Simulation summary

## MoTaZn₂O₆ [P2₁/m, #11]
r²SCAN+U and HSE06 results
frequency of the strongest IR mode: 593 cm^-1
intensity of the strongest IR band: 1094 km/mol
total integrated IR intensity: 10489 km/mol
maximum polar-mode LO frequency ωLO: 746 cm^-1

## Cu₂CoSc₃ [P4/mmm, #123]
DFT-r2SCAN results
shortest Sc–Co bond length: 2.73 Å
shortest Sc–Cu bond length: 2.80 Å

## Sr2TeI2 [P-3m1]
r²SCAN+rVV10 results
phonon free energy at 50 K: 14 meV atom⁻¹
phonon free energy at 100 K: 5 meV atom⁻¹
phonon free energy at 200 K: -28 meV atom⁻¹
phonon free energy at 298 K: -74 meV atom⁻¹
phonon free energy at 600 K: -258 meV atom⁻¹
phonon free energy at 1000 K: -563 meV atom⁻¹

## AuCu₄Y [F4̄3m, #216], (111) facet, Y-terminated, with Cu beneath
DFT-r2SCAN results
vacuum work function: 3.00 eV

## Zr₄AlC₂Bi [P6̄m2, #187]
DFT-r2SCAN results
EFG tensor eigenvalue Vzz for Al: -5.62 ×10²¹ V/m²
aluminum electric field gradient (EFG) asymmetry parameter: 0.00
Al quadrupolar coupling magnitude: 19.9 MHz
highest Al NQR frequency: 5.98 MHz
EFG tensor eigenvalue Vzz for C: 0.18 ×10²¹ V/m²
carbon electric field gradient (EFG) asymmetry parameter: 0.00

## BN [F4̄3m, #216], N-site C neighboring N-site S (C(N)–S(N))
DFT-r2SCAN results
E(+1/0) - E_VBM: 0.18 eV

## YMg2Zn [F-43m]
DFT-r2SCAN results
Y 4d projected DOS at the Fermi level (states/eV per Y atom): 0.88
Zn 3d projected DOS at the Fermi level (states/eV per Zn atom): 0.011

## B₆P [R3̄m, #166], P-site O (O(P))
r²SCAN with HSE06 band edges results
free-to-bound emission linewidth at room temperature (hole capture in charge state -1): 0.33 eV

## BSbO₄ [F4̄3m, #216]
DFT-r2SCAN results
electron effective mass: 0.53 mₑ

## Mo₂Nb₃HfN₆ [P3m1, #156]
DFT-HSE06 results
density of states N(E) averaged over approximately EF ± 0.4 eV: 0.325 states/eV per atom

## Ga₂Ru [Fddd, #70], evaluated at temperature T = 600 K
DFT-r2SCAN results
lattice contribution to the thermal conductivity: 3.7 W/m·K
isotopically pure lattice thermal conductivity: 3.8 W/m·K
phonon thermal conductivity for a grain size of 100 nm: 3.0 W/m·K
phonon thermal diffusivity: 1.3 mm²/s
volumetric heat capacity at constant volume: 2.91 MJ/(m³ K)
specific-heat-weighted anharmonic phonon linewidth in percent of frequency: 2.5

## AcH₂I [P3̄m1, #164]
DFT-HSE06 results
calculated bandgap energy: 3.51 eV